Simulation summary

## orthorhombic La2BiO3Br3 (Cmme)
r²SCAN results
total magnetic moment: 0.00 μB per formula unit

## D022 TaPd3 (I4/mmm)
PBE results
total magnetic moment: 0.00 μB per formula unit

## monoclinic CsAlI4 (caesium tetraiodoaluminate) (P2_1/c)
HSEsol results
total magnetic moment: 0.00 μB per formula unit

## orthorhombic ScPtP (Pnma)
r²SCAN results
total magnetic moment: 0.00 μB per formula unit

## monoclinic NiBi2F8 (C2/m)
LDA+U results
remark: not the ground state
total magnetic moment: 2.00 μB per formula unit

## cubic CrF3 (chromic fluoride) (Pm-3m)
r²SCAN results
remark: other calculations of this phase find no net moment
total magnetic moment: 3.0 μB per formula unit

## orthorhombic Sb2OS2 (antimony oxysulfide) (Pccn)
r2SCAN+D4 results
total magnetic moment: 0.00 μB per formula unit

## Ca12RuV7O32 (P1)
PBE0 results
remark: the magnetic order is undecided
total magnetic moment: 1.00 μB per formula unit

## monoclinic FeSO4 (iron(II) sulphate) (C2/c)
WC results
remark: another spin order may be lower
total magnetic moment: 4.00 μB per formula unit

## orthorhombic BaNb2O6 (barium metaniobate) (Fddd)
HSE06 results
total magnetic moment: 0.00 μB per formula unit

## ScCrF5 (Pmma)
r2SCAN+U+rVV10 results
total magnetic moment: 0.00 μB per formula unit

## ZnGa3ON3 (P3m1)
r²SCAN results
total magnetic moment: 0.00 μB per formula unit

## Mg2ScTaO6 (R3)
r²SCAN results
total magnetic moment: 0.00 μB per formula unit

## tetragonal CrFe5Al2 (I4/mmm)
LDA results
total magnetic moment: 3.50 μB per formula unit

## hexagonal Mn4GaC2As (P-6m2)
LDA results
remark: other calculations of this phase find no net moment
total magnetic moment: 6.12 μB per formula unit

## tetragonal Au2RhIn (P4/mmm)
r²SCAN results
total magnetic moment: 0.00 μB per formula unit

## hexagonal GdYN2 (P-6m2)
PBE results
remark: another spin order may be lower
total magnetic moment: 7.0 μB per formula unit

## cubic CsOs2O6 (Fd-3m)
SCAN results
remark: in its own antiferromagnetic order
total magnetic moment: 0.00 μB per formula unit

## monoclinic Ir2O5 (C2/c)
r²SCAN results
total magnetic moment: 0.00 μB per formula unit

## trigonal ThNi5H (P3m1)
r²SCAN results
remark: the magnetic order is undecided
total magnetic moment: 0.44 μB per formula unit

## Mn3O4 (Pbcm)
r2SCAN+U results
total magnetic moment: 0.00 μB per formula unit

## tetragonal Cd2SnGeP4 (I-4)
r²SCAN results
total magnetic moment: 0.00 μB per formula unit

## monoclinic LiMn2S4 (P2/m)
r²SCAN results
total magnetic moment: 0.00 μB per formula unit

## tetragonal TaNb4Fe4P4 (I4/m)
r²SCAN results
total magnetic moment: 0.00 μB per formula unit

## rhombohedral SrMgC4 (R32)
r²SCAN results
total magnetic moment: 0.00 μB per formula unit

## rhombohedral MnSb2FeO6 (R3)
PW91 results
remark: another spin order may be lower
total magnetic moment: 1.0 μB per formula unit

## orthorhombic Ag2CdSiTe4 (Pmn2_1)
r²SCAN results
total magnetic moment: 0.00 μB per formula unit

## Na4Zn3(AsO4)3Cl (P-43n)
r²SCAN results
total magnetic moment: 0.00 μB per formula unit

## cubic NpSe (neptunium monoselenide) (Pm-3m)
r²SCAN results
remark: another spin order may be lower
total magnetic moment: 4.98 μB per formula unit

## cubic perovskite calcium ferrate(IV) (Pm-3m)
PW91 results
total magnetic moment: 3.46 μB per formula unit

## orthorhombic Fe3Co2Ni (Cmmm)
PBEsol results
remark: another spin order may be lower
total magnetic moment: 12.15 μB per formula unit

## Heusler Ni2VSn
revPBE results
remark: other calculations of this phase find no net moment
total magnetic moment: 1.19 μB per formula unit